DFT results

* EuAg₄Sb₂ [No. 166]: r²SCAN density of states within about 0.2 eV of the Fermi energy 0.394 states/eV per atom, spin polarisation in the vicinity of the Fermi level 65.24 %, largest single-site spin moment (m_max) 6.911 μB
* ZrCuGa [No. 187], (112̄0) facet, 8.3 Å film: HISS (remark: doubtful: the cells may differ in a second way, such as a distortion that only some of them made, so their differences needn't come from the stated change) density of states within about 0.2 eV of the Fermi energy 0.611 states/eV per atom
* ScPtPd₂ [No. 123]: HISS density of states within about 0.2 eV of the Fermi energy 0.404 states/eV per atom, avg. Fermi velocity vF 5.870 10⁵ m/s, arithmetic mean of the Voigt and Reuss shear moduli 72.49 GPa, Young's modulus (Voigt–Reuss–Hill average) 190.8 GPa, elastic constant C11 235.0 GPa, elastic constant C12 165.0 GPa
* WSiC2 [R3m]: r²SCAN density of states within about 0.2 eV of the Fermi energy 0.391 states/eV per atom, avg. Fermi velocity vF 3.485 10⁵ m/s
* FePt [R-3m]: SCAN+rVV10 density of states within about 0.2 eV of the Fermi energy 0.716 states/eV per atom, avg. Fermi velocity vF 4.914 10⁵ m/s, spin polarisation in the vicinity of the Fermi level -54.84 %, largest single-site spin moment (m_max) 3.076 μB, energy per atom referenced to the P4/mmm structure 179.5 meV/atom; vs experiment: FePt (CuAuI type, P4/mmm): ordered moment = 2.8 μB (for Fe, 300 K, ordered, moment parallel to c, neutron diffraction)
* Hf₄Zr₂GaBi₂ [No. 38]: HISS density of states within about 0.2 eV of the Fermi energy 0.197 states/eV per atom
* ordered Mo₀.₅W₀.₅C [No. 187]: LDA density of states within about 0.2 eV of the Fermi energy 0.187 states/eV per atom, avg. Fermi velocity vF 5.347 10⁵ m/s
* VTa₂B₂ [No. 127], on the lattice of VMo2B2: r2SCAN-L density of states within about 0.2 eV of the Fermi energy 0.304 states/eV per atom
* SrMg₂InSn [No. 107], (100) facet, 11.7 Å film: HISS density of states within about 0.2 eV of the Fermi energy 0.232 states/eV per atom
* In₂GaAs₂Sb [No. 156], +1.6% uniaxial strain along [0001]: HSE12 density of states within about 0.2 eV of the Fermi energy 0.029 states/eV per atom
* CrIr₃ [No. 221], +1% uniaxial strain along [111]: SCAN density of states within about 0.2 eV of the Fermi energy 0.672 states/eV per atom, avg. Fermi velocity vF 5.854 10⁵ m/s, spin polarisation in the vicinity of the Fermi level 38.55 %, largest single-site spin moment (m_max) 2.342 μB
* ZrPdSn [No. 194]: r2SCAN+rVV10 density of states within about 0.2 eV of the Fermi energy 0.666 states/eV per atom, energy per atom referenced to the F4̄3m structure 147.4 meV/atom
* Ge₂SbTe₄ [No. 12], (110) facet, 7.8 Å film: LDA density of states within about 0.2 eV of the Fermi energy 0.494 states/eV per atom
* Ti₂InC MAX phase, +1.2% biaxial strain in the (10-10) plane: r2SCAN+rVV10 density of states within about 0.2 eV of the Fermi energy 0.297 states/eV per atom
* ScIr₂Al₃ [No. 191], on the lattice of YIr2Al3: HSEsol density of states within about 0.2 eV of the Fermi energy 0.475 states/eV per atom
* ordered Ga₀.₅Al₀.₅O [No. 166], +1.2% uniaxial strain along [1-100]: PBEsol density of states within about 0.2 eV of the Fermi energy 0.026 states/eV per atom, total energy per atom referenced to zero strain 1.401 meV/atom, σ (uniaxial, tension positive) 3.545 GPa
* La₄Ag₃Zn [No. 123], at 8 GPa: revTPSS density of states within about 0.2 eV of the Fermi energy 1.026 states/eV per atom
* CaGe [No. 63], +3% biaxial strain in the (001) plane: r2SCAN-L density of states within about 0.2 eV of the Fermi energy 0.413 states/eV per atom, total energy per atom referenced to zero strain 12.93 meV/atom, mean in-plane normal stress in the tension-positive convention 3.034 GPa
* MgAuIn [No. 216], (110) facet, 4.5 Å film: TASK density of states within about 0.2 eV of the Fermi energy 0.544 states/eV per atom
* TaHfV₂N₄ [No. 25]: r2SCAN+SOC density of states within about 0.2 eV of the Fermi energy 0.531 states/eV per atom
* NiAg2Zn3 [P4/mmm]: r²SCAN density of states within about 0.2 eV of the Fermi energy 0.365 states/eV per atom, intraband plasma energy for polarisation parallel to the c axis 7.637 eV, mean ρ0 × λ over crystal directions 8.145 10⁻¹⁶ Ω m², in-plane ρλ product 7.564 10⁻¹⁶ Ω m², product of resistivity and electron mean free path along the c direction 9.622 10⁻¹⁶ Ω m²
* LaPd2Ga [R-3m], on the lattice of LaPd2Sn: WC density of states within about 0.2 eV of the Fermi energy 0.579 states/eV per atom, avg. Fermi velocity vF 5.322 10⁵ m/s
* Mg5ZnGa6 [Immm], (001) surface, 6.3 Å film: r²SCAN density of states within about 0.2 eV of the Fermi energy 0.432 states/eV per atom
* InGa₂NAs₂ [No. 8]: HSE06 density of states within about 0.2 eV of the Fermi energy 0.027 states/eV per atom
* MnRhPtIn [No. 216]: rSCAN density of states within about 0.2 eV of the Fermi energy 0.309 states/eV per atom, avg. Fermi velocity vF 7.000 10⁵ m/s, spin polarisation in the vicinity of the Fermi level 26.61 %, largest single-site spin moment (m_max) 4.069 μB
* CaPd₂Ag₄ [No. 139]: r2SCAN+SOC density of states within about 0.2 eV of the Fermi energy 0.299 states/eV per atom
* TiCoAs [Pnma], (010) surface, 5.5 Å film: LDA density of states within about 0.2 eV of the Fermi energy 1.226 states/eV per atom
* TiTaS2Te2 [P3m1]: r2SCAN+D3(BJ) density of states within about 0.2 eV of the Fermi energy 0.560 states/eV per atom
* PtNiSe₄ [No. 12], on the lattice of PtNiS4: SCAN+rVV10 density of states within about 0.2 eV of the Fermi energy 0.399 states/eV per atom
* ZrNi₂Si₂ [No. 139]: BLYP density of states within about 0.2 eV of the Fermi energy 0.589 states/eV per atom
* YTi₃ [No. 63], on the lattice of ScTi3: PBEsol density of states within about 0.2 eV of the Fermi energy 0.927 states/eV per atom
* Pd₇Pb [No. 225], at 2 GPa: BEEF-vdW density of states within about 0.2 eV of the Fermi energy 1.334 states/eV per atom